La5Zn (space group P4/mmm, No. 123) | r²SCAN | imaginary dielectric function ε_2 (interband only) at 3 eV 9.1 | imaginary dielectric function ε_2 (interband only) at 5 eV 3.2
Rb2GeCl4F2 (space group C2/m, No. 12) | r2SCAN+rVV10 | energy above the convex hull 33 meV atom⁻¹ | crystal binding energy relative to isolated atoms 3.54 eV per atom | mass density 3.23 g cm⁻³
Mg2SiGeO6 (space group C2/m, No. 12) | r²SCAN | lowest zone-centre optic mode frequency (negative when imaginary) 159.9 1/cm | mean high-frequency relative permittivity 3.411 | directionally averaged long-wavelength refractive index 1.847
C3H8NaO6P (space group P21/c, No. 14) | r2SCAN+rVV10 shifted to the HSE06 gap | E_onset (direct absorption, α = 1/μm) 6.08 eV | calculated absorption onset relative to the band gap 0.08 eV | E_onset (direct absorption, α = 10/μm) 6.15 eV | α at 589 nm (direct transitions only) 0.00 per μm | photovoltaic efficiency limit of a 0.5 μm film from direct optical transitions 0.0 %
BaMg2P2 (space group P-3m1, No. 164), substitutional Li on the Mg site | r2SCAN+rVV10 with HSE06 band edges (remark: further charges may be stable) | number of unpaired electrons (q = 0) 1 | number of unpaired electrons (q = -1) 0.00
Tl2Zn2CrSe4 (space group C2/m, No. 12) | r2SCAN+rVV10 shifted to the HSE06 gap | long-wavelength limit of the optical refractive index n_∞ 2.79 | ε_∞ 7.77 | 589 nm refractive index 3.14 | birefringence Δn at long wavelengths 0.103 | Δn at 589 nm 0.282 | E_onset (direct absorption, α = 1/μm) 2.27 eV
NbO2 (niobium dioxide) (space group P21/c, No. 14), n-type carriers | HSE06 + SOC | thermopower S with 1e+18 carriers/cm³ at 300 K -536 μV K⁻¹ | thermopower S with 1e+19 carriers/cm³ at 300 K -342 μV K⁻¹ | thermopower S with 1e+20 carriers/cm³ at 300 K -165 μV K⁻¹ | thermopower S with 1e+21 carriers/cm³ at 300 K -56 μV K⁻¹
Ba2CaCu2CdO6 (space group P4/mmm, No. 123) | r²SCAN | effective hole mass parallel to the ab plane 0.32 m₀
IrRh5Pt4 (space group P4/mmm, No. 123), substitutional Au on the Rh site (site 1 of 3), 20% Au | BEEF-vdW | near-Fermi-level density of states (DOS, window half-width ≈ 0.4 eV) 1.512 states/eV per atom
Mn2CrTaO6 (space group R3, No. 146) | r2SCAN+U | average Bader charge of Mn 1.54 e | average Bader charge of Cr 1.91 e | average Bader charge of Ta 3.00 e | average Bader charge of O -1.33 e
1T-PdS2 (space group P-3m1) | vdW-DF-cx | near-Fermi-level density of states (DOS, window half-width ≈ 0.2 eV) 0.358 states/eV per atom | average Fermi velocity 4.899 10⁵ m/s | Hill shear modulus 40.82 GPa | Young's modulus (Voigt–Reuss–Hill average) 104.0 GPa | elastic stiffness constant C11 177.4 GPa | elastic stiffness constant C12 66.42 GPa
multilayer Ti3C2 MXene | r²SCAN | Ti-3d N(E_F) per eV per Ti atom 0.41 | C-2p N(E_F) per eV per C atom 0.035